## Ti2Ir2BiSb [P-4m2]
r2SCAN meta-GGA results
conventional cell volume (Z = 1): 119.2 Å³